First-principles data

| Compound | Symmetry | Theory | Result |
|---|---|---|---|
| MnSc2GaO6 | R3m | r2SCAN | cell volume (hexagonal axes, 30 atoms) 330.3 Å³ |
| GeMoW<sub>2</sub> | Ama2, No. 40 | PET-OMat-S (machine-learned potential) | unit-cell volume 247.6 Å³; number of atoms in the cell 16; volume per atom 15.47 Å³ |
| C<sub>8</sub>Cs | P6/mmm, No. 191 | SevenNet-l3i5 (machine-learned potential) | unit-cell volume (9 atoms) 130.9 Å³; volume per atom 14.54 Å³ |
| L12 Fe<sub>3</sub>Pt | - | PET-OMat-S (machine-learned potential) | unit cell volume 52.23 Å³; number of atoms in the cell 4; volume per atom 13.06 Å³ |
| STe<sub>3</sub>Zn<sub>4</sub> | R3m, No. 160 | Stillinger-Weber (force field) | volume of the conventional unit cell (hexagonal axes) 627.2 Å³; number of formula units Z 3 |
| ordered Si<sub>0.5</sub>Sn<sub>0.5</sub> | R-3m, No. 166 | PET-OMat-S (machine-learned potential) | unit-cell volume (hexagonal axes, 12 atoms) 334.7 Å³ |
| C<sub>2</sub>Re<sub>2</sub>W | P6<sub>3</sub>/mmc, No. 194 | r2SCAN | unit cell volume 110.8 Å³; number of atoms in the cell 10 |
| K4TeSe | P4/mmm | PET-OMAD-S (machine-learned potential) | cell volume 241.9 Å³; number of formula units Z 1 |
| MoNb<sub>2</sub>Ti | Fm-3m, No. 225 | MS0 | unit-cell volume 269.1 Å³; number of atoms in the cell 16 |
| O<sub>4</sub>Sn<sub>2</sub>W | P4<sub>2</sub>/mcm, No. 132 | r²SCAN+rVV10 | unit-cell volume (14 atoms) 244.9 Å³ |
| Bi<sub>2</sub>Na | Fd-3m, No. 227 | MACE-MPA-0 (machine-learned potential) | volume of the conventional unit cell (24 atoms) 818.7 Å³ |
| AsPd<sub>5</sub>Sc | P4/mmm, No. 123 | MACE-MPA-0 (machine-learned potential) | unit-cell volume 115.1 Å³; number of formula units Z 1 |
| Ag<sub>2</sub>Ca<sub>2</sub>SSe<sub>4</sub>Zr | Cm, No. 8 | PBEsol | volume of the conventional unit cell (Z = 2) 452.0 Å³; volume per atom 22.60 Å³ |
| Na<sub>2</sub>SbTl | Fm-3m, No. 225 | HSE06 | unit-cell volume (Z = 4) 432.2 Å³ |
| Ca2Rh3As | R-3m | SevenNet-l3i5 (machine-learned potential) | conventional cell volume (hexagonal axes) 328.4 Å³; number of atoms in the cell 18 |
| NbNiPt | C2/c, No. 15 | HSE06 | unit cell volume 171.3 Å³; number of atoms in the cell 12; volume per atom 14.27 Å³ |
| cubic La<sub>2</sub>O<sub>3</sub> | - | MS2 | unit cell volume (80 atoms) 1446 Å³ |
| Ge<sub>3</sub>Ni<sub>4</sub>Si | I4mm, No. 107 | MACE-MPA-0 (machine-learned potential) | unit cell volume 204.9 Å³; number of formula units Z 2 |
| CsLi2Cl3 | Immm | PBEsol | conventional cell volume 282.8 Å³; number of atoms in the cell 12 |
| Br<sub>8</sub>Mn<sub>3</sub>Tl | R-3m, No. 166 | r²SCAN+U+rVV10 | conventional cell volume (hexagonal axes, 36 atoms) 1027 Å³ |
| In<sub>4</sub>Pt<sub>3</sub>RhSr<sub>2</sub> | P-4m2, No. 115 | r2SCAN | cell volume V (10 atoms) 229.6 Å³ |
| CdMgS<sub>3</sub>Zn | P3m1, No. 156 | PBEsol | cell volume V (6 atoms) 132.7 Å³ |
| GaN<sub>3</sub>Sc<sub>2</sub> | P-3m1, No. 164 | PBEsol | unit cell volume 63.32 Å³; number of formula units Z 1 |
| GePt<sub>3</sub>Si<sub>3</sub>Zr | Pm, No. 6 | PBEsol | cell volume 126.2 Å³; number of formula units Z 1; volume per atom 15.78 Å³ |
| As<sub>6</sub>Ca<sub>5</sub>Ga<sub>2</sub> | Pbam, No. 55 | MACE-MPA-0 (machine-learned potential) | unit cell volume 636.8 Å³; number of atoms in the cell 26; volume per atom 24.49 Å³ |
| double perovskite Cs2NaFeCl6 | Fm-3m | PBE | unit cell volume 1165 Å³; number of atoms in the cell 40 |
| AlHfN<sub>3</sub>Zr<sub>3</sub> | P-6m2, No. 187 | PBEsol | unit cell volume 220.4 Å³; number of formula units Z 2; volume per atom 13.78 Å³ |
| Zn4SSeTe2 | C2/m | r2SCAN | unit-cell volume 328.1 Å³; number of formula units Z 2; volume per atom 20.51 Å³ |
| PtSe<sub>4</sub>Zr | P2/m, No. 10 | r²SCAN+D3(BJ) | unit cell volume (6 atoms) 140.3 Å³ |
| 2H-CSi | - | LDA | unit cell volume (4 atoms) 40.96 Å³ |
| Au<sub>2</sub>O<sub>5</sub>Ru | Pbam, No. 55 | r2SCAN | unit-cell volume (32 atoms) 441.3 Å³ |
| Bi<sub>3</sub>F<sub>22</sub>Sb<sub>3</sub> | P1, No. 1 | HSEsol | unit cell volume (Z = 1) 476.0 Å³ |